1. CsSnSb (space group Imm2): r2SCAN+rVV10 volume of the conventional unit cell (12 atoms) 484.9 Å³, volume per atom 40.41 Å³
2. SrCu2P2 (space group I4/mmm): DFT-r2SCAN volume of the conventional unit cell 166.1 Å³, number of formula units Z 2
3. indium sesquioxide (space group C2/m): DFT-r2SCAN volume of the conventional unit cell 264.0 Å³, number of atoms in the cell 20
4. ZrMoGe4 (space group Cmmm): DFT (LDA) volume of the conventional unit cell 192.4 Å³, number of atoms in the cell 12